| compound | space group | case | functional | remark | result |
|---|---|---|---|---|---|
| Ta2WZrC4 | Cmmm | - | MACE-MPA-0 (machine-learned potential) | - | shear modulus (Hill average) 199.8 GPa; Young's modulus (Hill average) 507.6 GPa; Poisson's ratio (Hill average) 0.270; longitudinal speed of sound in a polycrystal 7.117 km/s; transverse speed of sound in a polycrystal 3.992 km/s; elastic Debye temperature 588.7 K |
| SnAl2Ag8 | C2/m, No. 12 | - | r2SCAN | - | electrons per atom (filled shells, Ag 4d) 9.8; band centre from the Fermi level (filled shells, Ag 4d) -5.31 eV; electrons per atom (filled shells, Al 3p) 2.6; band centre from the Fermi level (filled shells, Al 3p) -3.66 eV; electrons per atom (filled shells, Sn 5s) 1.6; band centre from the Fermi level (filled shells, Sn 5s) -7.57 eV |
| AlRu5Sc2B2 | P4/mbm, No. 127 | - | r2SCAN | - | formation energy -0.6 eV per atom |
| Zn12Tm | I4/mmm, No. 139 | - | r2SCAN | - | bulk modulus 97 GPa |
| Ga4InPt3Ca2 | P-4m2, No. 115 | - | r2SCAN | - | nearest neighbours (Pt–Ga) 2.46 Å; nearest neighbours (In–Ga) 2.66 Å; nearest neighbours (Ca–Ga) 3.23 Å |
| BaHgOsO6 | C2 | - | r2SCAN | - | distance to the next valence band 0.19 eV |
| amorphous B62La24Si7Ti7 oxide | - | - | r²SCAN+rVV10 | a learned potential made the glass | mean Born charge (B) 2.29 e; mean Born charge (La) 4.07 e; mean Born charge (O) -1.87 e; mean Born charge (Si) 3.34 e; mean Born charge (Ti) 4.02 e |
| Mn3Cu10S8 | Cc, No. 9 | temperature: 300 | Boltzmann equation in r²SCAN | - | mean width of the phonons, as a share of their frequency, in r2SCAN at 300 K 5.7 %; share of the lattice thermal conductivity that is tunnelling between modes in r2SCAN at 300 K 30 % |